| Compound | Symmetry | Method | Result |
|---|---|---|---|
| tetragonal BCaCoN | No. 129 | r²SCAN with spin–orbit coupling | orbital contribution to the Co magnetic moment with spins oriented along the c axis 0.068 μB; orbital moment per Co atom (M ∥ a) 0.047 μB |
| CsCuVCl6 | C2 | r²SCAN with spin–orbit coupling | Cu orbital moment for magnetization along the b axis 0.023 μB; V orbital moment for magnetization along the b axis -0.033 μB |
| cubic CoFe₄Ta | No. 216 | r²SCAN with spin–orbit coupling | orbital moment per Ta atom (M ∥ a) -0.053 μB; orbital moment per Fe atom (M ∥ a) 0.067 μB; orbital moment per Co atom (M ∥ a) 0.186 μB |
| Nb3Mo2Fe | Cmmm | r²SCAN with spin–orbit coupling | orbital contribution to the Fe magnetic moment with spins oriented along the c axis 0.056 μB; Fe orbital moment for magnetization along the b axis 0.055 μB |
| tetragonal FeIr₈ | No. 139 | r²SCAN with spin–orbit coupling | orbital moment per Fe atom (M ∥ a) 0.090 μB |